When Ba4AgAuO6 [Cmcm] is calculated with r2SCAN, the root-mean-square displacement of Ag along one axis at 0 K is 0.039 angstrom, the root-mean-square displacement of Ba along one axis at 0 K is 0.037 angstrom, the root-mean-square displacement of Au along one axis at 0 K is 0.030 angstrom and the root-mean-square displacement of O along one axis at 0 K is 0.064 angstrom.
We ran r2SCAN on L12 Cu3Ag [Pm-3m] and found that its root-mean-square displacement of Cu along one axis at 0 K is 0.045 angstrom and its root-mean-square displacement of Ag along one axis at 0 K is 0.037 angstrom.
We ran r2SCAN+U on NiRhBO5 [P-1] and found that its root-mean-square displacement of Ni along one axis at 0 K is 0.040 angstrom, its root-mean-square displacement of Rh along one axis at 0 K is 0.029 angstrom, its root-mean-square displacement of B along one axis at 0 K is 0.051 angstrom and its root-mean-square displacement of O along one axis at 0 K is 0.051 angstrom.
When Ba2CaO3 [P-3m1] is calculated with r2SCAN, the root-mean-square displacement of Ba along one axis at 0 K is 0.038 angstrom, the root-mean-square displacement of Ca along one axis at 0 K is 0.053 angstrom and the root-mean-square displacement of O along one axis at 0 K is 0.068 angstrom.
We ran r2SCAN on SmBi2O4Cl [P4/mmm] and found that its root-mean-square displacement of Sm along one axis at 0 K is 0.032 angstrom, its root-mean-square displacement of Bi along one axis at 0 K is 0.030 angstrom, its root-mean-square displacement of O along one axis at 0 K is 0.056 angstrom and its root-mean-square displacement of Cl along one axis at 0 K is 0.067 angstrom.
We ran r2SCAN+rVV10 on BiAlBr6 [P-1] and found that its root-mean-square displacement of Bi along one axis at 0 K is 0.041 angstrom, its root-mean-square displacement of Al along one axis at 0 K is 0.057 angstrom and its root-mean-square displacement of Br along one axis at 0 K is 0.056 angstrom.
We ran r2SCAN on ZnBeS2 [I-42d] and found that its root-mean-square displacement of Zn along one axis at 0 K is 0.045 angstrom, its root-mean-square displacement of Be along one axis at 0 K is 0.067 angstrom and its root-mean-square displacement of S along one axis at 0 K is 0.047 angstrom.
When MnInCr2O6 [P1] is calculated with r2SCAN+U, the root-mean-square displacement of Mn along one axis at 0 K is 0.037 angstrom, the root-mean-square displacement of In along one axis at 0 K is 0.032 angstrom, the root-mean-square displacement of Cr along one axis at 0 K is 0.035 angstrom and the root-mean-square displacement of O along one axis at 0 K is 0.052 angstrom.
We ran r2SCAN+rVV10 on Bi4SnTe7 [P-3m1] and found that its root-mean-square displacement of Bi along one axis at 0 K is 0.039 angstrom, its root-mean-square displacement of Sn along one axis at 0 K is 0.045 angstrom and its root-mean-square displacement of Te along one axis at 0 K is 0.041 angstrom.
We ran r2SCAN on SrCaF4 [I41/amd] and found that its root-mean-square displacement of Sr along one axis at 0 K is 0.039 angstrom, its root-mean-square displacement of Ca along one axis at 0 K is 0.048 angstrom and its root-mean-square displacement of F along one axis at 0 K is 0.062 angstrom.
We ran r2SCAN on Tb3NS3 [Pnma] and found that its root-mean-square displacement of Tb along one axis at 0 K is 0.034 angstrom, its root-mean-square displacement of N along one axis at 0 K is 0.053 angstrom and its root-mean-square displacement of S along one axis at 0 K is 0.051 angstrom.
When pyrite-type MgSe2 [Pa-3] is calculated with r2SCAN, the root-mean-square displacement of Mg along one axis at 0 K is 0.060 angstrom and the root-mean-square displacement of Se along one axis at 0 K is 0.043 angstrom.